DFT results

Task: estimate the GGA-PBE result for YCuIn (P-62m).
Answer: density 6.94 g/cm³, energy above competing phases -34 meV/atom, cohesive energy 3.78 eV/atom and states at Fermi level 0.416 per eV per atom

Task: estimate the r²SCAN result for Pu2O3 (P-3m1).
Answer: density 11.91 g/cm³ and cohesive energy 6.37 eV/atom
Experimentally, Pu2O3 (P-3m1) has a density of 11.47 g/cm³ (β, theoretical (X-ray) density).

Q: What does GGA-PBE give for LaRhTl₂ (Cmcm)?
A: The density is 10.86 g/cm³, the energy above competing phases is 25 meV/atom, the cohesive energy is 3.89 eV/atom and the states at Fermi level is 0.51 per eV per atom.

Q: What does r²SCAN give for Na₃LaO₃ (P-31m)?
A: The density is 3.87 g/cm³ and the cohesive energy is 4.34 eV/atom.

Task: estimate the r2SCAN+rVV10 result for BiCmBr₆ (P2₁/m).
Answer: density 6.59 g/cm³, energy above competing phases 9 meV/atom and cohesive energy 3.37 eV/atom

Q: What does r²SCAN give for RbFeAs (P4/nmm)?
A: The density is 3.63 g/cm³, the cohesive energy is 3.10 eV/atom and the states at Fermi level is 0.679 per eV per atom.

Q: What does r²SCAN give for Mo2CoB2 (Immm)?
A: The density is 8.93 g/cm³, the energy above competing phases is -8 meV/atom, the cohesive energy is 6.13 eV/atom and the states at Fermi level is 0.52 per eV per atom.

Q: What does r2SCAN+U give for neodymium ferroborate (R32)?
A: The density is 4.45 g/cm³ and the energy above competing phases is 15 meV/atom.

Q: What does r²SCAN give for CoSeS (Pmn2₁)?
A: The density is 5.92 g/cm³, the energy above competing phases is 22 meV/atom, the cohesive energy is 3.78 eV/atom and the states at Fermi level is 0.29 per eV per atom.

Task: estimate the r2SCAN+rVV10 result for BaSrNH (R3m).
Answer: density 4.72 g/cm³, energy above competing phases 13 meV/atom and cohesive energy 3.58 eV/atom

Task: estimate the r²SCAN result for Heusler YbNi₂Sn.
Answer: density 10.42 g/cm³, energy above competing phases 117 meV/atom, cohesive energy 3.98 eV/atom and states at Fermi level 1.80 per eV per atom

Task: estimate the r²SCAN result for Sr₂ReTcO₆ (Fm-3m).
Answer: density 7.38 g/cm³, energy above competing phases 35 meV/atom and cohesive energy 5.81 eV/atom

Q: What does r²SCAN give for CeIr₂Pt₂B₄ (P-4)?
A: The density is 13.18 g/cm³ and the cohesive energy is 6.61 eV/atom.

Task: estimate the GGA-PBEsol result for TiV₂H₆ (I4/mmm).
Answer: density 4.55 g/cm³ and states at Fermi level 0.34 per eV per atom

Task: estimate the r²SCAN result for NaLiBa₂F₆ (P4/mbm).
Answer: density 4.99 g/cm³, energy above competing phases 39 meV/atom and cohesive energy 4.90 eV/atom

Q: What does r²SCAN give for Hg6(PF6)Te4F3 (P3m1)?
A: The density is 6.20 g/cm³, the energy above competing phases is 34 meV/atom and the cohesive energy is 2.61 eV/atom.

Task: estimate the r²SCAN result for radium oxide (Fm-3m).
Answer: density 8.54 g/cm³ and cohesive energy 4.68 eV/atom

Task: estimate the r²SCAN result for BaCaMgTe₃ (Cmcm).
Answer: density 4.62 g/cm³, energy above competing phases 30 meV/atom and cohesive energy 3.78 eV/atom

Task: estimate the r²SCAN result for BaSrCu4 (P6/mmm).
Answer: density 5.72 g/cm³, energy above competing phases 46 meV/atom, cohesive energy 3.24 eV/atom and states at Fermi level 0.45 per eV per atom

Q: What does r²SCAN give for TiTc₂ (I4/mmm)?
A: The density is 9.23 g/cm³, the cohesive energy is 6.14 eV/atom and the states at Fermi level is 0.597 per eV per atom.

Q: What does r2SCAN+rVV10 give for 3R-tantalum carbosulfide (R-3m)?
A: The density is 9.12 g/cm³, the cohesive energy is 7.19 eV/atom and the states at Fermi level is 0.27 per eV per atom.

Task: estimate the r²SCAN result for LaB₂N₃ (Cm).
Answer: density 4.93 g/cm³ and cohesive energy 6.60 eV/atom

Task: estimate the r²SCAN result for Sn₄O(PO₄)₂ (I-4).
Answer: density 4.45 g/cm³, energy above competing phases 75 meV/atom and cohesive energy 4.86 eV/atom

Task: estimate the r²SCAN result for Rh₂SnGe (Pmmn) (spin polarisation off).
Answer: density 9.61 g/cm³, cohesive energy 5.05 eV/atom and states at Fermi level 0.287 per eV per atom

Q: What does r²SCAN give for Na₂Bi₂Al₃F₁₇ (C2/m)?
A: The density is 4.78 g/cm³, the energy above competing phases is 47 meV/atom and the cohesive energy is 4.63 eV/atom.

Q: What does r²SCAN give for CAS2 (P-4)?
A: The density is 2.56 g/cm³ and the cohesive energy is 6.34 eV/atom.
Experiment gives CaAl2Si2O8 (anorthite, P-1) a density of 2.77 g/cm³ (298 K, approximate).

Task: estimate the GGA-PBE result for yttrium fluoride (Pm-3m).
Answer: density 2.88 g/cm³, energy above competing phases -913 meV/atom and cohesive energy 6.03 eV/atom
When YF3 (Pnma) is measured, the density is 5.069 g/cm³ and the cohesive energy is 6.14 eV per atom (heats of formation).

Task: estimate the r²SCAN result for Ca₂Zr₃O₈ (Pm).
Answer: density 4.72 g/cm³, energy above competing phases 44 meV/atom and cohesive energy 6.97 eV/atom

Task: estimate the GGA-PBE result for Ti3OS (Cmcm).
Answer: density 5.08 g/cm³, energy above competing phases 56 meV/atom, cohesive energy 6.03 eV/atom and states at Fermi level 0.71 per eV per atom

Q: What does GGA-PBEsol give for γ-manganese oxyhydroxide?
A: The density is 4.50 g/cm³.
As measured, MnO(OH) (P21/c) has a density of 4.3 g/cm³ (monoclinic, 298 K).

Q: What does r²SCAN give for Y₂Fe₃Ga₃Se₁₂ (P6₃)?
A: The density is 4.76 g/cm³ and the cohesive energy is 3.92 eV/atom.

Q: What does r²SCAN give for NaTlSe (P4/nmm)?
A: The density is 6.06 g/cm³, the energy above competing phases is 42 meV/atom and the cohesive energy is 2.71 eV/atom.